Computed values

We ran GGA-PBE on TiReSi (P$\bar{6}$2m, hexagonal) and found that its net moment is 0.00 μB/formula unit. We ran GGA-PBEsol on o-Fe$_7$C$_3$ (Pnma, orthorhombic) and found that its magnetic moment is 11.05 μB per formula unit.